Within r2SCAN, Sn<sub>3</sub>FeLa<sub>3</sub> (C2/m) is found to have a C<sub>44</sub> of 46.9 GPa, a C<sub>55</sub> of 25.0 GPa, a C<sub>66</sub> of 36.6 GPa, a C<sub>15</sub> of -2.6 GPa, a C<sub>25</sub> of 1.3 GPa and a C<sub>35</sub> of 3.8 GPa.

Within PBEsol, Ba3P2O2Se6 (P-3m1) (-0.75% biaxial strain in the (0001) plane) is found to have a lowest optical phonon frequency at Γ (imaginary shown as negative) of -34.09 cm^-1.

LaBiO2Se (P21/m) (at 600 K) was studied in r2SCAN, where its median speed of the phonons responsible for heat conduction along the easiest heat-flow direction equals 1.6 km/s and its median lifetime of heat-carrying phonons along the direction of highest thermal conductivity equals 2.4 ps.

MgSr<sub>3</sub>Ge<sub>2</sub>O<sub>8</sub> (P-3m1) was studied in r2SCAN, where its valence-band hole effective mass within the ab plane equals 1.5 m_0.

NiCu<sub>2</sub>F<sub>6</sub> (C2/c) was studied in r2SCAN+U, where its average volume per atom equals 11.5 A^3/atom.

Within r2SCAN, ordered ScSe<sub>0.5</sub>S<sub>0.5</sub> (R3m) is found to have a shortest Sc–S bond length of 2.54 angstrom and a shortest Sc–Se bond length of 2.76 angstrom.

Within r2SCAN+rVV10, Zn<sub>2</sub>O<sub>2</sub>F<sub>4</sub> (C2/m) is found to have an average second-order on-site IFC of Zn atoms of 183 N/m, an average second-order on-site IFC of O atoms of 409 N/m and an average second-order on-site IFC of F atoms of 113 N/m.

Pb2In3SbS8 (R3m) was studied in r2SCAN+rVV10, where its calculated VBM–CBM gap equals 1.16 eV.

Within r2SCAN, Ca2Ru3O8 (C2/m) is found to have a ⟨q<sub>Bader</sub>⟩(Ca) of 1.63 e, a ⟨q<sub>Bader</sub>⟩(Ru) of 1.83 e and a ⟨q<sub>Bader</sub>⟩(O) of -1.09 e.

CdI2-type VCl<sub>2</sub> was studied in r2SCAN+U+rVV10 and HSE06, where its ε<sub>inf</sub> equals 3.37, its ε<sub>0</sub> − ε<sub>∞</sub> equals 1.00, its refractive index equals 1.84, its refractive index anisotropy (Δn) equals 0.193, its normal-incidence reflectivity from ε<sub>∞</sub> equals 0.087 and its electronic polarisability equals 6.80 Å³ per formula unit.

Within PET-OMAD-S (machine-learned potential), ordered Hf<sub>1.5</sub>Zr<sub>0.5</sub>Rh(110) (P4/mmm) (4.6-Å-thick slab) is found to have a surface energy σ of 1.46 J/m².

RuSrO<sub>4</sub> (I4<sub>1</sub>/a) (evaluated at temperature T = 300 K) was studied in r2SCAN, where its lattice thermal conductivity (k<sub>L</sub>) equals 1.8 W m⁻¹ K⁻¹, its lattice thermal conductivity κ<sub>pure</sub> of isotopically pure material equals 1.8 W m⁻¹ K⁻¹, its κ<sub>ph</sub> with boundary scattering for 100 nm grains equals 1.6 W m⁻¹ K⁻¹, its phonon thermal diffusivity D<sub>ph</sub> equals 0.80 mm²/s, its volumetric heat capacity at constant volume equals 2.25 MJ/(m³ K) and its heat-capacity-weighted relative anharmonic linewidth (% of phonon frequency) equals 4.5.